Computed values

ZrTa6C7 [C2/m] / PBEsol / conventional cell volume 313.0 Å³ / number of atoms in the cell 28